formula  space group  theory  relative coherence contribution to the lattice thermal conductivity at 300 K (BTE, r2SCAN) [%]  κL anisotropy (max/min) at 300 K from the r²SCAN phonon BTE  κ_lat along the lowest-conductivity axis (T = 300 K, BTE, r²SCAN) [W m⁻¹ K⁻¹]  r2SCAN Boltzmann-equation mean phonon linewidth relative to frequency at 300 K [%]  mean κ_lat at T = 300 K obtained by solving the phonon Boltzmann equation with r2SCAN force constants [W m⁻¹ K⁻¹]
MgZrN2  I4_1/amd  Boltzmann equation in r2SCAN  3.65  1.24  10.46  1.79  12.16